First-principles data

compound & symmetry & functional & volume of the unit cell (9 atoms) [Å³] \\
\hline
Sc3Rh3Ge2Si & P-62m & DFT (PBEsol) & 141.7 \\